First-principles data

r²SCAN+SOC gives conduction electrons in KCa4B3O9 [Ama2, #40] a thermopower at 900 K for a doping level of 1e+18 cm⁻³ of -585 uV/K, a thermopower at 900 K for a doping level of 1e+19 cm⁻³ of -389 uV/K, a thermopower at 900 K for a doping level of 1e+20 cm⁻³ of -208 uV/K and a thermopower at 900 K for a doping level of 1e+21 cm⁻³ of -85 uV/K.
HSE06+SOC predicts that holes in AuAlS2 [P63/mmc] has a thermopower at 900 K for a doping level of 1e+18 cm⁻³ of 796 uV/K, a thermopower at 900 K for a doping level of 1e+19 cm⁻³ of 598 uV/K, a thermopower at 900 K for a doping level of 1e+20 cm⁻³ of 401 uV/K and a thermopower at 900 K for a doping level of 1e+21 cm⁻³ of 218 uV/K.
r²SCAN+SOC predicts that p-type carriers in Na2RbBO3 [Pmmn, #59] has a thermopower at 900 K for a doping level of 1e+18 cm⁻³ of 796 uV/K, a thermopower at 900 K for a doping level of 1e+19 cm⁻³ of 598 uV/K, a thermopower at 900 K for a doping level of 1e+20 cm⁻³ of 400 uV/K and a thermopower at 900 K for a doping level of 1e+21 cm⁻³ of 206 uV/K.
HSE06+SOC gives electrons in Be2GeSiAs4 [I-4] a thermopower at 900 K for a doping level of 1e+18 cm⁻³ of -522 uV/K, a thermopower at 900 K for a doping level of 1e+19 cm⁻³ of -330 uV/K and a thermopower at 900 K for a doping level of 1e+20 cm⁻³ of -172 uV/K.
r²SCAN+SOC predicts that p-type carriers in Al3Ho [Pm-3m, #221] (remark: The undoped crystal's own electrons and holes change the coefficient by 10 μV/K or more up to 10²¹ per cm³ at 300 K, up to 10²¹ at 600 K and up to 10²¹ at 900 K, and the second set's often at heavier doping and lower temperature too. Those values, of which some even have their sign reversed, hang on the overlap, and on giving electrons and holes the same relaxation time. r2SCAN can close a real gap. In the DFT code and without spin-orbit coupling, HSE06 gives these bands no gap) has a thermopower at 900 K for a doping level of 1e+18 cm⁻³ of -1 uV/K, a thermopower at 900 K for a doping level of 1e+19 cm⁻³ of -1 uV/K, a thermopower at 900 K for a doping level of 1e+20 cm⁻³ of -1 uV/K and a thermopower at 900 K for a doping level of 1e+21 cm⁻³ of -2 uV/K.
r²SCAN+SOC predicts that conduction electrons in TeO2 [P-1, #2] has a thermopower at 900 K for a doping level of 1e+18 cm⁻³ of -751 uV/K, a thermopower at 900 K for a doping level of 1e+19 cm⁻³ of -553 uV/K, a thermopower at 900 K for a doping level of 1e+20 cm⁻³ of -355 uV/K and a thermopower at 900 K for a doping level of 1e+21 cm⁻³ of -159 uV/K.
HSE06+SOC gives holes in Sb2Te3 [C2/m] a thermopower at 900 K for a doping level of 1e+18 cm⁻³ of -18 uV/K, a thermopower at 900 K for a doping level of 1e+19 cm⁻³ of 202 uV/K, a thermopower at 900 K for a doping level of 1e+20 cm⁻³ of 216 uV/K and a thermopower at 900 K for a doping level of 1e+21 cm⁻³ of 85 uV/K.
HSE06+SOC predicts that p-type carriers in PdLi2F6 [P42/mnm, #136] (remark: The holes are so heavy that they may hop rather than move in bands, which the calculation assumes) has a thermopower at 900 K for a doping level of 1e+18 cm⁻³ of 855 uV/K, a thermopower at 900 K for a doping level of 1e+19 cm⁻³ of 656 uV/K, a thermopower at 900 K for a doping level of 1e+20 cm⁻³ of 458 uV/K and a thermopower at 900 K for a doping level of 1e+21 cm⁻³ of 258 uV/K.
HSE06+SOC predicts that p-type carriers in Hf5Ba6S16 [I4/mmm, #139] has a thermopower at 900 K for a doping level of 1e+18 cm⁻³ of 734 uV/K, a thermopower at 900 K for a doping level of 1e+19 cm⁻³ of 544 uV/K, a thermopower at 900 K for a doping level of 1e+20 cm⁻³ of 346 uV/K and a thermopower at 900 K for a doping level of 1e+21 cm⁻³ of 150 uV/K.
HSE06+SOC gives holes in LiReO2F4 [P-421m] (remark: The holes are so heavy that they may hop rather than move in bands, which the calculation assumes) a thermopower at 900 K for a doping level of 1e+18 cm⁻³ of 859 uV/K, a thermopower at 900 K for a doping level of 1e+19 cm⁻³ of 660 uV/K, a thermopower at 900 K for a doping level of 1e+20 cm⁻³ of 462 uV/K and a thermopower at 900 K for a doping level of 1e+21 cm⁻³ of 260 uV/K.
r²SCAN+SOC gives p-type carriers in ZrCu2Se3 [C2/m, #12] (remark: The undoped crystal's own electrons and holes change the coefficient by 10 μV/K or more up to 10¹⁸ per cm³ at 600 K and up to 10¹⁹ at 900 K, and the second set's often at heavier doping and lower temperature too. Those values, of which some even have their sign reversed, hang on the gap, and on giving electrons and holes the same relaxation time. r2SCAN usually makes a gap too narrow) a thermopower at 900 K for a doping level of 1e+18 cm⁻³ of -79 uV/K, a thermopower at 900 K for a doping level of 1e+19 cm⁻³ of 166 uV/K, a thermopower at 900 K for a doping level of 1e+20 cm⁻³ of 317 uV/K and a thermopower at 900 K for a doping level of 1e+21 cm⁻³ of 163 uV/K.
r²SCAN+SOC gives p-type carriers in Li2B4O7 [I41cd, #110] (remark: The holes are so heavy that they may hop rather than move in bands, which the calculation assumes) a thermopower at 900 K for a doping level of 1e+18 cm⁻³ of 811 uV/K, a thermopower at 900 K for a doping level of 1e+19 cm⁻³ of 612 uV/K, a thermopower at 900 K for a doping level of 1e+20 cm⁻³ of 413 uV/K and a thermopower at 900 K for a doping level of 1e+21 cm⁻³ of 211 uV/K.